## Na2Ag2BaSe3 (P-4m2), element: Ba
PET-MAD, harmonic (on a structure that the potential relaxed and DFT didn't) results
ratio of the lowest phonon gap's upper edge to its lower (1 if there is no gap) by a learned potential: 1.3
zero-point energy by a learned potential: 21.9 meV per atom
vibrational entropy at 298 K by a learned potential: 349.6 J/(mol K)
harmonic heat capacity at 298 K by a learned potential: 192.8 J/(mol K)
mean frequency of Ba's vibrations by a learned potential: 58 cm⁻¹
root-mean-square displacement of Ba along one axis at 298 K by a learned potential: 0.155 Å

## Hf3Rh3Ge2Si (No. 189)
a learned potential, harmonic, on a structure that the potential relaxed and DFT didn't results
ratio of the lowest phonon gap's upper edge to its lower (1 if there is no gap) by a learned potential: 1.04
zero-point energy by a learned potential: 31.8 meV per atom
vibrational entropy at 298 K by a learned potential: 305.1 J/(mol K)

## sodium nickel trifluoride (NaNiF3) (No. 146)
a learned potential, harmonic, on a structure that the potential relaxed and DFT didn't results
ratio of the lowest phonon gap's upper edge to its lower (1 if there is no gap) by a learned potential: 1
zero-point energy by a learned potential: 47.0 meV per atom
vibrational entropy at 298 K by a learned potential: 133.0 J/(mol K)

## Ba2PdBiS (No. 194)
a learned potential, harmonic, on a structure that the potential relaxed and DFT didn't results
ratio of the lowest phonon gap's upper edge to its lower (1 if there is no gap) by a learned potential: 1
zero-point energy by a learned potential: 19.1 meV per atom
vibrational entropy at 298 K by a learned potential: 231.0 J/(mol K)

## RbLiSiO3 (Cc)
a learned potential, harmonic, on a structure that the potential relaxed and DFT didn't results
ratio of the lowest phonon gap's upper edge to its lower (1 if there is no gap) by a learned potential: 1.03
zero-point energy by a learned potential: 78.9 meV per atom
vibrational entropy at 298 K by a learned potential: 118.8 J/(mol K)

## CsRbThBr6 (No. 82)
PET-MAD, harmonic (on a structure that the potential relaxed and DFT didn't) results
ratio of the lowest phonon gap's upper edge to its lower (1 if there is no gap) by a learned potential: 1.8
zero-point energy by a learned potential: 14.2 meV per atom
vibrational entropy at 298 K by a learned potential: 503.1 J/(mol K)
harmonic heat capacity at 298 K by a learned potential: 220.5 J/(mol K)

## MgCuAs (Cmcm)
PET-MAD, harmonic (on a structure that the potential relaxed and DFT didn't) results
ratio of the lowest phonon gap's upper edge to its lower (1 if there is no gap) by a learned potential: 1.19
zero-point energy by a learned potential: 29.4 meV per atom
vibrational entropy at 298 K by a learned potential: 104.4 J/(mol K)
harmonic heat capacity at 298 K by a learned potential: 70.8 J/(mol K)

## Lu4Pd3 (No. 139)
a learned potential, harmonic, on a structure that the potential relaxed and DFT didn't results
ratio of the lowest phonon gap's upper edge to its lower (1 if there is no gap) by a learned potential: 1
zero-point energy by a learned potential: 16.6 meV per atom
vibrational entropy at 298 K by a learned potential: 331.8 J/(mol K)

## Ba3Ge2O7 (C2)
PET-MAD, harmonic (on a structure that the potential relaxed and DFT didn't) results
ratio of the lowest phonon gap's upper edge to its lower (1 if there is no gap) by a learned potential: 1.04
zero-point energy by a learned potential: 55.2 meV per atom
vibrational entropy at 298 K by a learned potential: 329 J/(mol K)
harmonic heat capacity at 298 K by a learned potential: 242 J/(mol K)

## Nb6Sn2B (No. 189), element: Sn
a learned potential, harmonic, on a structure that the potential relaxed and DFT didn't results
ratio of the lowest phonon gap's upper edge to its lower (1 if there is no gap) by a learned potential: 1.73
zero-point energy by a learned potential: 39.3 meV per atom
vibrational entropy at 298 K by a learned potential: 260.1 J/(mol K)
mean frequency of Sn's vibrations by a learned potential: 151 cm⁻¹
root-mean-square displacement of Sn along one axis at 298 K by a learned potential: 0.066 Å

## LiCa3SbO6 (No. 167), element: Sb
a learned potential, harmonic, on a structure that the potential relaxed and DFT didn't results
ratio of the lowest phonon gap's upper edge to its lower (1 if there is no gap) by a learned potential: 1.12
zero-point energy by a learned potential: 62.3 meV per atom
vibrational entropy at 298 K by a learned potential: 222 J/(mol K)
mean frequency of Sb's vibrations by a learned potential: 258 cm⁻¹
root-mean-square displacement of Sb along one axis at 298 K by a learned potential: 0.056 Å

## potassium hexafluoroarsenate(V) (KAsF6) (No. 160)
a learned potential, harmonic, on a structure that the potential relaxed and DFT didn't results
ratio of the lowest phonon gap's upper edge to its lower (1 if there is no gap) by a learned potential: 1.09
zero-point energy by a learned potential: 61.3 meV per atom
vibrational entropy at 298 K by a learned potential: 208.8 J/(mol K)

## gamma-trizinc diphosphate (Zn3(PO4)2), element: Zn
a learned potential, harmonic, on a structure that the potential relaxed and DFT didn't results
ratio of the lowest phonon gap's upper edge to its lower (1 if there is no gap) by a learned potential: 1.16
zero-point energy by a learned potential: 86.9 meV per atom
vibrational entropy at 298 K by a learned potential: 237 J/(mol K)
mean frequency of Zn's vibrations by a learned potential: 181 cm⁻¹
root-mean-square displacement of Zn along one axis at 298 K by a learned potential: 0.095 Å
measured: Zn3(PO4)2 (phase not stated): standard entropy 237 J/(mol K) (298 K)

## Li2BeH4 (Pc)
a learned potential, harmonic, on a structure that the potential relaxed and DFT didn't results
ratio of the lowest phonon gap's upper edge to its lower (1 if there is no gap) by a learned potential: 1.07
zero-point energy by a learned potential: 147.1 meV per atom
vibrational entropy at 298 K by a learned potential: 72.1 J/(mol K)

## CaBi2Br2 (R-3m)
a learned potential, harmonic, on a structure that the potential relaxed and DFT didn't results
ratio of the lowest phonon gap's upper edge to its lower (1 if there is no gap) by a learned potential: 1.2
zero-point energy by a learned potential: 19.3 meV per atom
vibrational entropy at 298 K by a learned potential: 241.0 J/(mol K)

## ThBC (C2/m)
PET-MAD, harmonic, on a structure that the potential relaxed and DFT didn't results
ratio of the lowest phonon gap's upper edge to its lower (1 if there is no gap) by a learned potential: 1.79
zero-point energy by a learned potential: 73.4 meV per atom
vibrational entropy at 298 K by a learned potential: 65.1 J/(mol K)

## Na2NiF4 (No. 65)
PET-OMat, harmonic (on a structure that the potential relaxed and DFT didn't) results
ratio of the lowest phonon gap's upper edge to its lower (1 if there is no gap) by a learned potential: 1
zero-point energy by a learned potential: 45.1 meV per atom
vibrational entropy at 298 K by a learned potential: 174.3 J/(mol K)
harmonic heat capacity at 298 K by a learned potential: 154.0 J/(mol K)

## Fe2P-type dipalladium silicide (Pd2Si)
a learned potential, harmonic, on a structure that the potential relaxed and DFT didn't results
ratio of the lowest phonon gap's upper edge to its lower (1 if there is no gap) by a learned potential: 1.21
zero-point energy by a learned potential: 35.9 meV per atom
vibrational entropy at 298 K by a learned potential: 95.1 J/(mol K)

## Zr2Ti2MoCu (No. 123)
PET-MAD, harmonic (on a structure that the potential relaxed and DFT didn't) results
ratio of the lowest phonon gap's upper edge to its lower (1 if there is no gap) by a learned potential: 1.11
zero-point energy by a learned potential: 28.0 meV per atom
vibrational entropy at 298 K by a learned potential: 213.6 J/(mol K)
harmonic heat capacity at 298 K by a learned potential: 142.2 J/(mol K)

## CsRb4Br5 (C2/m)
PET-MAD, harmonic (on a structure that the potential relaxed and DFT didn't) results
ratio of the lowest phonon gap's upper edge to its lower (1 if there is no gap) by a learned potential: 1
zero-point energy by a learned potential: 12.3 meV per atom
vibrational entropy at 298 K by a learned potential: 558 J/(mol K)
harmonic heat capacity at 298 K by a learned potential: 247 J/(mol K)

## YBrCl4 (No. 4), element: Br
PET-MAD, harmonic (on a structure that the potential relaxed and DFT didn't) results
ratio of the lowest phonon gap's upper edge to its lower (1 if there is no gap) by a learned potential: 1
zero-point energy by a learned potential: 29.1 meV per atom
vibrational entropy at 298 K by a learned potential: 223.8 J/(mol K)
harmonic heat capacity at 298 K by a learned potential: 141.0 J/(mol K)
mean frequency of Br's vibrations by a learned potential: 94 cm⁻¹

## AgBr (P63/mmc), element: Ag
a learned potential, harmonic, on a structure that the potential relaxed and DFT didn't results
ratio of the lowest phonon gap's upper edge to its lower (1 if there is no gap) by a learned potential: 1
zero-point energy by a learned potential: 14.8 meV per atom
vibrational entropy at 298 K by a learned potential: 104.6 J/(mol K)
mean frequency of Ag's vibrations by a learned potential: 63 cm⁻¹
root-mean-square displacement of Ag along one axis at 298 K by a learned potential: 0.189 Å
measured: AgBr (bromargyrite, Fm-3m): standard entropy 107.1 J/(mol K) (298 K)

## TlYI4 (No. 2)
PET-MAD, harmonic, on a structure that the potential relaxed and DFT didn't results
ratio of the lowest phonon gap's upper edge to its lower (1 if there is no gap) by a learned potential: 1.12
zero-point energy by a learned potential: 13.3 meV per atom
vibrational entropy at 298 K by a learned potential: 346.8 J/(mol K)

## LaNi4Sb4 (No. 63), element: La
a learned potential, harmonic, on a structure that the potential relaxed and DFT didn't results
ratio of the lowest phonon gap's upper edge to its lower (1 if there is no gap) by a learned potential: 1.03
zero-point energy by a learned potential: 25.6 meV per atom
vibrational entropy at 298 K by a learned potential: 349.2 J/(mol K)
mean frequency of La's vibrations by a learned potential: 108 cm⁻¹
root-mean-square displacement of La along one axis at 298 K by a learned potential: 0.089 Å